Computed values

When Cs2MoOF5 [I4mm] (-2.4% biaxial strain in the (001) plane) is calculated with HSE06, the lowest optical phonon at the zone centre (negative if imaginary) is 32.25 cm⁻¹.